DFT results

Compound  Symmetry  Method  Result
RbVOBr4  C2  SOGGA  cell volume V 388.9 Å³; number of formula units Z 2
YZr5Al4  P4/mmm, #123  r2SCAN meta-GGA  cell volume (10 atoms) 207.3 Å³
SrMgH4  P4/mmm, #123  DFT (PBE)  unit cell volume (Z = 1) 75.46 Å³; volume per atom 12.58 Å³
AuAg2Zn  C2/m  HSE06 hybrid DFT  unit cell volume (Z = 2) 134.7 Å³
SrPbTi2O6  Imm2, #44  r2SCAN meta-GGA  conventional cell volume 245.1 Å³; number of formula units Z 2; volume per atom 12.25 Å³
β-GaAlO3  -  SevenNet-l3i5 (machine-learned potential)  volume of the unit cell (Z = 4) 208.0 Å³
RbCaBi  P4/nmm, #129  r2SCAN+rVV10  cell volume V 252.2 Å³; number of formula units Z 2
NiO  P4_2/mnm, #136  DFT (PBEsol)  volume of the unit cell 86.52 Å³; number of formula units Z 4